Calculated properties

monoclinic Pd6AgAu3Sb2 (Cm) by PET-MAD-S 1.6 (machine-learned potential) => unit cell volume 407.1 Å³, number of formula units Z 2
RbLiMnO2 (P3m1) by r²SCAN => cell volume V (Z = 1) 70.40 Å³
tetragonal Sr4MnRe3Si4 (I-42m) by HSE06 (remark: not the ground state) => unit-cell volume (Z = 2) 586.5 Å³
Ca2H3Br (P-3m1) by r²SCAN+D3(BJ) => unit-cell volume (6 atoms) 87.93 Å³